DFT results

AlMgY (P6̄2m) by r2SCAN meta-GGA -> ε_1 at 633 nm -5.6, imaginary part of the dielectric function at 633 nm 23